r2SCAN meta-GGA predicts that HfZrAl (P6₃/mmc, hexagonal) has a volume of the unit cell (6 atoms) of 120.9 Å³.
rVV10 gives Ti2InN (R-3m) a conventional cell volume (hexagonal axes) of 177.6 Å³, a number of formula units Z of 3 and a volume per atom of 14.80 Å³.
DFT (PBE) predicts that AlB2-type plutonium diboride has a volume of the unit cell (Z = 1) of 34.08 Å³.
r2SCAN meta-GGA predicts that NbAl₂ (P2/m, monoclinic) has a cell volume V (Z = 2) of 98.90 Å³.
DFT (PBEsol) gives In4Sb3Bi (P-43m) a conventional cell volume (Z = 1) of 283.6 Å³.
r2SCAN meta-GGA predicts that LuTaN₂ (P6₃/mmc, hexagonal) has a volume of the unit cell (8 atoms) of 92.37 Å³.
r2SCAN meta-GGA gives Lu3BiSb2O6 (C2/m) a volume of the conventional unit cell of 408.5 Å³ and a number of atoms in the cell of 24.
DFT (PBE) predicts that HfZrSi₂O₈ (C222, orthorhombic) has a unit-cell volume of 278.9 Å³, a number of formula units Z of 2 and a volume per atom of 11.62 Å³.
PBEsol+D3 predicts that KPbF3 (Pm-3m) has a unit-cell volume (5 atoms) of 106.0 Å³.
r2SCAN meta-GGA predicts that potassium hexafluororuthenate(V) (R3̄m, rhombohedral) has a unit cell volume (hexagonal axes) of 357.6 Å³ and a number of atoms in the cell of 24.
MACE-MPA-0+D3(BJ) (machine-learned potential) predicts that LaScH₂ClI₃ (P3m1, trigonal) has a unit cell volume of 387.5 Å³ and a number of atoms in the cell of 16.
DFT (PBEsol) predicts that In₄Te₃N (Pm3̄m, cubic) has a unit-cell volume of 207.3 Å³ and a number of formula units Z of 1.
PET-OMAD-S (machine-learned potential) gives Ti6PtAl2 (P-62m) a unit cell volume of 147.9 Å³ and a number of formula units Z of 1.
MACE-MPA-0 (machine-learned potential) predicts that WMo (Ama2, orthorhombic) has a unit cell volume (16 atoms) of 256.6 Å³ and a volume per atom of 16.04 Å³.
DFT (PBEsol) predicts that Ti₃VMo₄Pd₄ (Amm2, orthorhombic) has a cell volume V of 358.0 Å³ and a number of formula units Z of 2.
r²SCAN+U+rVV10 gives Cu₃O₄ (Cmmm, orthorhombic) a cell volume V of 166.3 Å³, a number of atoms in the cell of 14 and a volume per atom of 11.88 Å³.